Simulation summary

DFT (r2SCAN) gives Sc$_{2}$ZrF$_{11}$ (scandium zirconium fluoride) (No. 72) a shortest Sc–F bond length of 2.03 Å, a distance between nearest fluorine atoms of 2.04 Å and a shortest Zr–F bond length of 2.11 Å.
DFT (r2SCAN) gives the Mg-Ir-Ga compound Mg$_{3}$Ir$_{2}$Ga (No. 227) a shortest Ir–Ga bond length of 2.58 Å and a shortest Mg–Ir bond length of 2.72 Å.